Computed values

When VHg<sub>3</sub>Se<sub>2</sub>F<sub>6</sub> in C2/m is calculated with r2SCAN+U+rVV10, the fluorine 2p occupation number per atom is 5.6 and the centre of gravity of the occupied F 2p states with respect to the top of the valence band is -4.09 eV.
We ran DFT (r2SCAN) on RbH<sub>2</sub>BrF<sub>8</sub> in C2/m and found that its rubidium 4p occupation number per atom is 6.0, its centre of gravity of the occupied Rb 4p states with respect to the top of the valence band is -7.57 eV, its hydrogen 1s occupation number per atom is 0.2, its centre of gravity of the occupied H 1s states with respect to the top of the valence band is -6.12 eV, its bromine 4p occupation number per atom is 2.2 and its centre of gravity of the occupied Br 4p states with respect to the top of the valence band is -7.13 eV.
We ran DFT (r2SCAN) on RhPdGe<sub>2</sub> (rhodium palladium germanide) in P2<sub>1</sub>/m and found that its germanium 4p occupation number per atom is 2.6 and its E<sub>F</sub>-referenced center of mass of the occupied Ge 4p partial DOS is -3.81 eV.
We ran DFT (r2SCAN) on PbRh2(SeO3)4 in P1 and found that its selenium 4p occupation number per atom is 2.1, its centre of gravity of the occupied Se 4p states with respect to the top of the valence band is -5.92 eV, its oxygen 2p occupation number per atom is 4.7 and its centre of gravity of the occupied O 2p states with respect to the top of the valence band is -4.08 eV.
We ran r2SCAN+rVV10 on C<sub>16</sub>H<sub>14</sub>Cu<sub>2</sub>I<sub>2</sub>N<sub>4</sub>S<sub>2</sub> in P2<sub>1</sub>/c and found that its copper 3d occupation number per atom is 9.8, its centre of gravity of the occupied Cu 3d states with respect to the top of the valence band is -1.31 eV, its carbon 2p occupation number per atom is 2.6, its centre of gravity of the occupied C 2p states with respect to the top of the valence band is -6.19 eV, its nitrogen 2p occupation number per atom is 3.3 and its centre of gravity of the occupied N 2p states with respect to the top of the valence band is -5.35 eV.
We ran DFT (r2SCAN) on Cs<sub>3</sub>RbCr<sub>2</sub>O<sub>8</sub> (cesium rubidium chromium oxide) in P-3m1 and found that its oxygen 2p occupation number per atom is 4.8 and its centre of gravity of the occupied O 2p states with respect to the top of the valence band is -1.55 eV.
When FeCl<sub>4</sub> (iron chloride) in Cmmm is calculated with r2SCAN+U+rVV10, the iron 3d occupation number per atom is 5.8, the E<sub>F</sub>-referenced center of mass of the occupied Fe 3d partial DOS is -5.95 eV, the chlorine 3p occupation number per atom is 5.4 and the E<sub>F</sub>-referenced center of mass of the occupied Cl 3p partial DOS is -1.96 eV.
We ran DFT (r2SCAN) on the Nb-Pt-Zn compound NbPt<sub>6</sub>Zn in P4/mmm and found that its niobium 4d occupation number per atom is 4.1, its E<sub>F</sub>-referenced center of mass of the occupied Nb 4d partial DOS is -3.96 eV, its platinum 5d occupation number per atom is 9.0, its E<sub>F</sub>-referenced center of mass of the occupied Pt 5d partial DOS is -3.67 eV, its zinc 3d occupation number per atom is 10 and its E<sub>F</sub>-referenced center of mass of the occupied Zn 3d partial DOS is -7.25 eV.
When Hf4Ir7Ga6 in Im-3m is calculated with DFT (r2SCAN), the hafnium 5d occupation number per atom is 2.8, the E<sub>F</sub>-referenced center of mass of the occupied Hf 5d partial DOS is -3.18 eV, the iridium 5d occupation number per atom is 7.9, the E<sub>F</sub>-referenced center of mass of the occupied Ir 5d partial DOS is -3.09 eV, the gallium 4s occupation number per atom is 1.1 and the E<sub>F</sub>-referenced center of mass of the occupied Ga 4s partial DOS is -7.32 eV.
When PdZnIn in I4/mmm is calculated with DFT (r2SCAN), the palladium 4d occupation number per atom is 9.5, the E<sub>F</sub>-referenced center of mass of the occupied Pd 4d partial DOS is -3.28 eV, the zinc 3d occupation number per atom is 10, the E<sub>F</sub>-referenced center of mass of the occupied Zn 3d partial DOS is -7.61 eV, the indium 5s occupation number per atom is 1.1 and the E<sub>F</sub>-referenced center of mass of the occupied In 5s partial DOS is -5.73 eV.
When YPd2CuAl4 in R-3m is calculated with DFT (r2SCAN), the aluminum 3p occupation number per atom is 2.3 and the E<sub>F</sub>-referenced center of mass of the occupied Al 3p partial DOS is -3.56 eV.
When Ti<sub>2</sub>WB<sub>6</sub> (titanium tungsten boride) in P6/mmm is calculated with DFT (r2SCAN), the titanium 3d occupation number per atom is 2.9, the E<sub>F</sub>-referenced center of mass of the occupied Ti 3d partial DOS is -3.71 eV, the tungsten 5d occupation number per atom is 4.8, the E<sub>F</sub>-referenced center of mass of the occupied W 5d partial DOS is -4.90 eV, the boron 2p occupation number per atom is 2.6 and the E<sub>F</sub>-referenced center of mass of the occupied B 2p partial DOS is -6.29 eV.
We ran r2SCAN+rVV10 on C<sub>12</sub>H<sub>44</sub>N<sub>4</sub>O<sub>16</sub>P<sub>4</sub> in P-1 and found that its carbon 2p occupation number per atom is 3.1, its centre of gravity of the occupied C 2p states with respect to the top of the valence band is -4.19 eV, its hydrogen 1s occupation number per atom is 0.6, its centre of gravity of the occupied H 1s states with respect to the top of the valence band is -4.78 eV, its phosphorus 3p occupation number per atom is 1.2 and its centre of gravity of the occupied P 3p states with respect to the top of the valence band is -5.17 eV.
When Na3Ag2SbO6 in C2/m is calculated with DFT (r2SCAN), the silver 4d occupation number per atom is 9.5, the centre of gravity of the occupied Ag 4d states with respect to the top of the valence band is -3.16 eV, the antimony 5s occupation number per atom is 0.7, the centre of gravity of the occupied Sb 5s states with respect to the top of the valence band is -8.13 eV, the antimony 5p occupation number per atom is 1.1 and the centre of gravity of the occupied Sb 5p states with respect to the top of the valence band is -4.91 eV.
When the La-Cu-Au compound La<sub>2</sub>CuAu in Pmc2<sub>1</sub> is calculated with DFT (r2SCAN), the gold 5d occupation number per atom is 9.5 and the E<sub>F</sub>-referenced center of mass of the occupied Au 5d partial DOS is -5.24 eV.
We ran DFT (r2SCAN) on AgPdO<sub>2</sub> (silver palladium oxide) in C2/m and found that its silver 4d occupation number per atom is 9.7, its centre of gravity of the occupied Ag 4d states with respect to the top of the valence band is -3.49 eV, its palladium 4d occupation number per atom is 8.2, its centre of gravity of the occupied Pd 4d states with respect to the top of the valence band is -3.27 eV, its oxygen 2p occupation number per atom is 4.9 and its centre of gravity of the occupied O 2p states with respect to the top of the valence band is -4.16 eV.
We ran DFT (r2SCAN) on Na6PdCl8 in Fm-3m and found that its palladium 4d occupation number per atom is 8.6, its centre of gravity of the occupied Pd 4d states with respect to the top of the valence band is -2.25 eV, its chlorine 3p occupation number per atom is 5.7 and its centre of gravity of the occupied Cl 3p states with respect to the top of the valence band is -2.44 eV.
When In<sub>3</sub>AuAgIrY<sub>3</sub> in P-6 is calculated with DFT (r2SCAN), the yttrium 4d occupation number per atom is 2.1, the E<sub>F</sub>-referenced center of mass of the occupied Y 4d partial DOS is -2.36 eV, the iridium 5d occupation number per atom is 8.1, the E<sub>F</sub>-referenced center of mass of the occupied Ir 5d partial DOS is -2.44 eV, the silver 4d occupation number per atom is 9.7 and the E<sub>F</sub>-referenced center of mass of the occupied Ag 4d partial DOS is -5.52 eV.
We ran DFT (r2SCAN) on Ca<sub>3</sub>Pt<sub>8</sub>Sb (calcium platinum antimonide) in R3m and found that its platinum 5d occupation number per atom is 9.1, its E<sub>F</sub>-referenced center of mass of the occupied Pt 5d partial DOS is -3.26 eV, its antimony 5s occupation number per atom is 1.8, its E<sub>F</sub>-referenced center of mass of the occupied Sb 5s partial DOS is -9.47 eV, its antimony 5p occupation number per atom is 3.4 and its E<sub>F</sub>-referenced center of mass of the occupied Sb 5p partial DOS is -3.92 eV.
We ran DFT (r2SCAN) on Ba2Zn4SnSi3 in P-4m2 and found that its barium 5p occupation number per atom is 6.0, its E<sub>F</sub>-referenced center of mass of the occupied Ba 5p partial DOS is -13.59 eV, its zinc 3d occupation number per atom is 10, its E<sub>F</sub>-referenced center of mass of the occupied Zn 3d partial DOS is -7.65 eV, its tin 5s occupation number per atom is 1.7 and its E<sub>F</sub>-referenced center of mass of the occupied Sn 5s partial DOS is -7.44 eV.
We ran DFT (r2SCAN) on CoRuS<sub>4</sub> (cobalt ruthenium sulfide) in P2<sub>1</sub>/c and found that its cobalt 3d occupation number per atom is 7.7, its E<sub>F</sub>-referenced center of mass of the occupied Co 3d partial DOS is -2.14 eV, its ruthenium 4d occupation number per atom is 7.1, its E<sub>F</sub>-referenced center of mass of the occupied Ru 4d partial DOS is -2.89 eV, its sulfur 3p occupation number per atom is 4.3 and its E<sub>F</sub>-referenced center of mass of the occupied S 3p partial DOS is -5.23 eV.
When BiCoSnO<sub>5</sub> (bismuth cobalt tin oxide) in C2/c is calculated with r2SCAN+U, the tin 5s occupation number per atom is 0.6, the centre of gravity of the occupied Sn 5s states with respect to the top of the valence band is -6.81 eV, the tin 5p occupation number per atom is 0.9, the centre of gravity of the occupied Sn 5p states with respect to the top of the valence band is -4.34 eV, the oxygen 2p occupation number per atom is 5.1 and the centre of gravity of the occupied O 2p states with respect to the top of the valence band is -2.72 eV.
When stannite CdCu<sub>2</sub>GeS<sub>4</sub> is calculated with DFT (r2SCAN), the germanium 4p occupation number per atom is 2.2, the sulfur 3p occupation number per atom is 4.8 and the centre of gravity of the occupied S 3p states with respect to the top of the valence band is -4.06 eV.
We ran DFT (r2SCAN) on the Mg-Ni-In compound Mg<sub>3</sub>Ni<sub>8</sub>In in R3m and found that its nickel 3d occupation number per atom is 8.9, its E<sub>F</sub>-referenced center of mass of the occupied Ni 3d partial DOS is -1.90 eV, its indium 5s occupation number per atom is 1.4, its E<sub>F</sub>-referenced center of mass of the occupied In 5s partial DOS is -6.75 eV, its indium 5p occupation number per atom is 2.7 and its E<sub>F</sub>-referenced center of mass of the occupied In 5p partial DOS is -4.09 eV.